Calculated properties

According to r2SCAN+U, Fe23O25 (space group P-1) has a cell volume V (48 atoms) of 496.3 Å³ and a volume per atom of 10.34 Å³.

According to GGA-PBEsol, PdIn$_2$ (space group Fm$\bar{3}$m, no. 225) has a cell volume V of 257.3 Å³ and a number of atoms in the cell of 12.